{"formula": "cubic Si(100) with an orthorhombic BaNb₂O₆(021) overlayer", "xc": "r2SCAN+rVV10 with HSE06 band edges", "valence-band edge of BaNb₂O₆ above that of Si [eV]": -3.43, "conduction-band edge of BaNb₂O₆ above that of Si [eV]": -0.21}
{"formula": "Rb₇SmFe₆O₂(PO₄)₈", "sg": "P-1", "xc": "HSE06", "remark": "4f levels left out", "calculated direct gap E_g^dir [eV]": 3.70}
{"formula": "KLaTi₂O₆", "sg": "C2/c", "xc": "r²SCAN", "convex hull distance ΔE_hull [meV per atom]": 95, "cohesive energy [eV per atom]": 6.37, "crystal density [g/cm³]": 3.70}
{"formula": "Cu₄SiP₈", "sg": "I4₁/a", "case": "phosphorus-site vacancy (VP), 16f site at (0.15, 0.48, 0.1)", "xc": "r2SCAN with HSE06 band edges", "remark": "further charges may be stable", "emission linewidth at 300 K for hole capture by the -2 charge state [eV]": 0.25}
{"formula": "CsNpTaO₆", "sg": "Imma", "xc": "r²SCAN", "convex hull distance ΔE_hull [meV per atom]": 0.0, "cohesive energy [eV per atom]": 6.32, "crystal density [g/cm³]": 6.94, "heat of formation with spin-orbit effects included [eV per atom]": -3.010}
{"formula": "half-Heusler LiMgBi (210)", "xc": "r2SCAN+rVV10", "surface energy [J/m2]": 0.73}
{"formula": "MgPtAl", "sg": "P-62m", "xc": "r²SCAN", "spectral reflectance R(λ) at 450 nm [%]": 69, "spectral reflectance R(λ) at 550 nm [%]": 72, "spectral reflectance R(λ) at 633 nm [%]": 71, "spectral reflectance R(λ) at 650 nm [%]": 70}
{"formula": "MgGa2VO6", "sg": "P1", "xc": "r2SCAN+U", "saturation magnetic polarisation J_s [T]": 0.12}
{"formula": "Pd6Cu5Bi", "sg": "Cmmm", "xc": "r²SCAN", "NN Pd–Cu separation [angstrom]": 2.58, "NN Pd–Bi separation [angstrom]": 2.75}
{"formula": "HfSiO4", "sg": "I41/amd", "case": "P on Si's site next to P on Si's site", "xc": "HSE06", "remark": "some electrons of P_Si–P_Si(-6) may be the host's own; P_Si–P_Si(-6) may not be converged; the host may rearrange around P_Si–P_Si(-6); some electrons of P_Si(-3) may be the host's own", "E_bind for (P_Si–P_Si)⁶⁻ formed from P_Si³⁻ + P_Si³⁻ (> 0 is attractive) [eV]": -0.91}
{"formula": "cubic ZrO₂(111) on top of monoclinic Ba₂Bi₂O₅(100)", "xc": "r2SCAN+rVV10", "W_sep [J/m2]": 1.02, "shortest interatomic distance across the interface [angstrom]": 2.00, "interfacial dipole shift [eV]": 1.35}
{"formula": "Ca2MgRh2In3", "sg": "Cm", "xc": "r²SCAN", "bare Drude plasma energy [eV]": 4.06, "smallest principal Drude plasma energy ħω_p [eV]": 2.15, "lowest plasmon energy [eV]": 11.65, "−ε_1/ε_2 at 633 nm": 0.48, "solar-weighted absorptance of an optically thick sample [%]": 38, "visible transmittance T_vis at a film thickness of 10 nm [%]": 35}